Simulation summary

When O2 Ti3 V1 Zr2 in No. 44 (-3.6% [010] uniaxial strain) is calculated with PBEsol+DMFT, the electronic specific heat coefficient is 14.464 mJ/(mol K²). When C1 N1 P1 Ti3 in No. 164 is calculated with r2SCAN, the hull distance is 65 meV atom⁻¹, the cohesive energy (E_coh) is 6.35 eV/atom, the total density of states (TDOS) at EF is 0.22 per eV per atom, the bare Sommerfeld coefficient is 3.18 mJ/(mol K²) and the mass density is 4.84 g/cm³. We ran r2SCAN on BaCoIrP2 in I-4m2 and found that its hull distance is 28 meV atom⁻¹, its cohesive energy (E_coh) is 5.04 eV/atom, its total density of states (TDOS) at EF is 0.56 per eV per atom, its bare Sommerfeld coefficient is 6.55 mJ/(mol K²), its mass density is 7.95 g/cm³ and its formation energy per atom including spin-orbit coupling is -0.901 eV/atom. When Ir3 La2 P4 Zn1 in No. 115 is calculated with r2SCAN, the hull distance is 67 meV atom⁻¹, the cohesive energy (E_coh) is 5.47 eV/atom, the total density of states (TDOS) at EF is 0.33 per eV per atom, the bare Sommerfeld coefficient is 7.8 mJ/(mol K²), the mass density is 10 g/cm³ and the formation energy per atom including spin-orbit coupling is -1.039 eV/atom. We ran r2SCAN+rVV10 on Ca6TeSe5 in C2/m and found that its Cv (T = 50 K) is 95 J/(mol K), its Cv (T = 100 K) is 205 J/(mol K), its Cv (T = 200 K) is 270 J/(mol K), its Cv (T = 298 K) is 286 J/(mol K), its Cv (T = 600 K) is 296 J/(mol K) and its Cv (T = 1000 K) is 298 J/(mol K). When As4 Ba1 Co6 in No. 139 is calculated with r2SCAN, the hull distance is 100 meV atom⁻¹, the cohesive energy (E_coh) is 4.07 eV/atom, the total density of states (TDOS) at EF is 0.43 per eV per atom, the bare Sommerfeld coefficient is 11.2 mJ/(mol K²) and the mass density is 7.67 g/cm³. We ran r2SCAN on Ga1 Ir3 in No. 44 and found that its hull distance is 71 meV atom⁻¹, its cohesive energy (E_coh) is 6.20 eV/atom, its total density of states (TDOS) at EF is 0.78 per eV per atom, its bare Sommerfeld coefficient is 7.40 mJ/(mol K²), its mass density is 18.94 g/cm³ and its formation energy per atom including spin-orbit coupling is -0.144 eV/atom. We ran r2SCAN on Y2IrSi in Amm2 and found that its hull distance is 44 meV atom⁻¹, its cohesive energy (E_coh) is 5.94 eV/atom, its total density of states (TDOS) at EF is 0.57 per eV per atom, its bare Sommerfeld coefficient is 5.32 mJ/(mol K²), its mass density is 7.52 g/cm³ and its formation energy per atom including spin-orbit coupling is -0.927 eV/atom. We ran r2SCAN on In2 O6 Sn1 Sr1 in No. 148 and found that its Cv (T = 50 K) is 35 J/(mol K), its Cv (T = 100 K) is 84 J/(mol K), its Cv (T = 200 K) is 160 J/(mol K), its Cv (T = 298 K) is 199 J/(mol K), its Cv (T = 600 K) is 235 J/(mol K) and its Cv (T = 1000 K) is 244 J/(mol K). When Mo1 Ta1 V1 in No. 129 is calculated with r2SCAN, the hull distance is 99 meV atom⁻¹, the cohesive energy (E_coh) is 6.17 eV/atom, the total density of states (TDOS) at EF is 1.03 per eV per atom, the bare Sommerfeld coefficient is 7.29 mJ/(mol K²), the mass density is 11.62 g/cm³ and the formation energy per atom including spin-orbit coupling is -0.088 eV/atom. When a (101)-oriented delta′-dititanium nitride surface (Ti2N) in No. 141 (slab thickness = 3.7 Å) is calculated with PBEsol+DMFT, the electronic specific heat coefficient is 20.607 mJ/(mol K²). We ran r2SCAN on Zr2AlN MAX phase and found that its hull distance is 57 meV atom⁻¹, its cohesive energy (E_coh) is 6.14 eV/atom, its total density of states (TDOS) at EF is 0.37 per eV per atom, its bare Sommerfeld coefficient is 3.52 mJ/(mol K²) and its mass density is 5.65 g/cm³.